Simulation summary

AlTi5 (P-62m) by DFT-r2SCAN => hyperbolic bandwidth 0.00 eV, average interband contribution to Im(ε) in the 800–2500 nm range 46
In4Rh2Ru (I4/mmm) by DFT-r2SCAN => hyperbolic bandwidth 0.00 eV, average interband contribution to Im(ε) in the 800–2500 nm range 31